With r²SCAN+U, we obtain for Ni2CaO4 in No. 13 a constant-volume heat capacity (Cv, 50 K) of 11.2 J/(mol K), a constant-volume heat capacity (Cv, 100 K) of 42.7 J/(mol K), a constant-volume heat capacity (Cv, 200 K) of 100.1 J/(mol K), a constant-volume heat capacity (Cv, 298 K) of 131.6 J/(mol K), a constant-volume heat capacity (Cv, 600 K) of 161.7 J/(mol K) and a constant-volume heat capacity (Cv, 1000 K) of 170.1 J/(mol K).
Calculations on In2CrF5 in P-1 with r²SCAN+U+rVV10 yield a constant-volume heat capacity (Cv, 50 K) of 57.6 J/(mol K), a constant-volume heat capacity (Cv, 100 K) of 105.6 J/(mol K), a constant-volume heat capacity (Cv, 200 K) of 154.4 J/(mol K), a constant-volume heat capacity (Cv, 298 K) of 175.2 J/(mol K), a constant-volume heat capacity (Cv, 600 K) of 192.8 J/(mol K) and a constant-volume heat capacity (Cv, 1000 K) of 196.8 J/(mol K).
Calculations on Sr2GeO4 in No. 139 with r²SCAN yield a constant-volume heat capacity (Cv, 50 K) of 20.3 J/(mol K), a constant-volume heat capacity (Cv, 100 K) of 62.3 J/(mol K), a constant-volume heat capacity (Cv, 200 K) of 116.2 J/(mol K), a constant-volume heat capacity (Cv, 298 K) of 141.4 J/(mol K), a constant-volume heat capacity (Cv, 600 K) of 164.5 J/(mol K) and a constant-volume heat capacity (Cv, 1000 K) of 170.8 J/(mol K).
Calculations on CuF3 in R-3c with r²SCAN yield a constant-volume heat capacity (Cv, 50 K) of 9.6 J/(mol K), a constant-volume heat capacity (Cv, 100 K) of 33.6 J/(mol K), a constant-volume heat capacity (Cv, 200 K) of 66.4 J/(mol K), a constant-volume heat capacity (Cv, 298 K) of 81.2 J/(mol K), a constant-volume heat capacity (Cv, 600 K) of 94.4 J/(mol K) and a constant-volume heat capacity (Cv, 1000 K) of 97.6 J/(mol K).